First-principles data

* VNi2Si2 (space group I4/mmm): r²SCAN lowest optical phonon frequency at Γ (imaginary shown as negative) 162.7 cm^-1
* NaGeTaO5 (space group C2/c), neutral O vacancy, site 8f at 0.2 0.44 0.91, O-rich: r²SCAN formation energy 4.0 eV
* AlN(11−20) (wurtzite structure)–NiAl(110) interface: r2SCAN+rVV10 equilibrium interfacial distance d$_{0}$ 2.04 Å
* Y$_{3}$Ru$_{2}$Zn$_{3}$ (space group Cmcm, No. 63): r²SCAN V$_{zz}$ at the Ru nucleus 5.01 ×10²¹ V/m², Ru quadrupolar asymmetry parameter η$_{Q}$ 0.65, unsigned quadrupole coupling constant (QCC) of Ru 55.7 MHz, highest nuclear quadrupole resonance frequency of ruthenium 15.6 MHz
* CaDyCuSe3 (space group Cmcm): r2SCAN shifted to the HSE06 gap (remark: 4f levels left out) calculated optical absorption onset relative to E$_{g}$ 0.69 eV, direct absorption edge (α = 10 μm⁻¹) 3.49 eV, direct optical absorption coefficient α at λ = 589 nm 0.085 per μm, ideal PCE at 0.5 μm absorber thickness (direct transitions only) 11.0 %
* CaAl$_{2}$SiO$_{6}$ (space group Cc, No. 9), temperature: 300 K: r²SCAN phonon thermal conductivity 8.3 W m-1 K-1, isotopically pure lattice thermal conductivity 8.3 W m-1 K-1, κ$_{L}$ at 100 nm grain size 5.6 W m-1 K-1, lattice thermal diffusivity 3.2 mm²/s, ρc_v 2.60 MJ/(m³ K), heat-capacity-weighted mean anharmonic linewidth relative to frequency (%) 1.3
* CsTiP$_{2}$O$_{7}$ (space group P2$_{1}$/c, No. 14): r2SCAN+U T$_{CW}$ 1.0 K
* BaGd2O4 (space group Fd-3m): r²SCAN calculated band gap E$_{g}$ 3.5 eV
* V$_{2}$RhIr$_{5}$ (space group Amm2, No. 38): r²SCAN ε$_{2}$^inter(3 eV) 35, ε$_{2}$^inter(5 eV) 11
* Ba$_{2}$HfSeS$_{3}$ (space group Immm, No. 71): r2SCAN+rVV10 rigidity modulus 30.8 GPa, Young's modulus E 79.0 GPa, Poisson's ratio (μ) 0.28, calculated density 5.25 g/cc, hydrostatic bulk modulus 60.8 GPa, universal anisotropy 0.71
* CuMg$_{4}$O$_{5}$ (space group I4/mmm, No. 139): r2SCAN+U plasma energy ħω_p 1.36 eV, √⟨v_F²⟩ 3.32 ×10⁵ m/s, resistivity–mean free path product (ρλ) 93.4 ×10⁻¹⁶ Ω m², ħω_p,min 0.08 eV, largest intraband plasma frequency 1.67 eV, resistivity scaling figure of merit ρλ for the best axis 62.3 ×10⁻¹⁶ Ω m²
* Al$_{0.6875}$Ga$_{0.3125}$N–In$_{0.125}$Ga$_{0.875}$N heterointerface grown on GaN(0001): HSE06 with spin–orbit coupling (remark: this method failed a lab check: barrier for holes) valence band offset ΔE$_{v}$ (positive if lower in In$_{0.125}$Ga$_{0.875}$N) -0.531 eV
* rhombohedral actinium rhodium chloride Ac2RhCl (space group R-3m): r2SCAN+rVV10 ε$_{2}$^inter(3 eV) 9.6, ε$_{2}$^inter(5 eV) 4.9
* BaTiV$_{2}$O$_{8}$ (space group C2/m, No. 12), electrons in the conduction band: r2SCAN with spin–orbit coupling peak thermoelectric power factor per relaxation time at room temperature 6.5 ×10¹⁰ W/(m K² s), peak thermoelectric power factor per relaxation time at 600 K 13 ×10¹⁰ W/(m K² s), peak thermoelectric power factor per relaxation time at 900 K 18 ×10¹⁰ W/(m K² s)
* LuCo$_{2}$ (space group Fd-3m, No. 227), double counting: fixed, bands: pbesol, kelvin: 600: PBEsol+DMFT at 600 K with a fixed double counting minimum of the magnetic-ion character at the VBM and at the CBM (DMFT, 0 if gapless or if the gap is set by a wide band) 0.00 %
* Cu$_{2}$CdSiTe$_{2}$Se$_{2}$ (space group Fmm2, No. 42): r2SCAN+rVV10 calculated density 5.70 g/cc, signed distance to the hull of all other phases (positive above) 31 meV atom⁻¹, cohesive energy per atom 3.40 eV/atom